We ran DFT-r2SCAN on ZnCuV (Cmme) and found that its total magnetic moment per atom is 0.00 μB per atom. When TlMnSnBr5 (C2/c) is calculated with r²SCAN+U+rVV10, the total magnetic moment per atom is 0.00 μB per atom. We ran r²SCAN+rVV10 on Rb3Ce2YTe6 (C2/m) and found that its total magnetic moment per atom is 0.00 μB per atom. We ran DFT-r2SCAN on Rh2YSi (P63/mmc) and found that its total magnetic moment per atom is 0.00 μB per atom.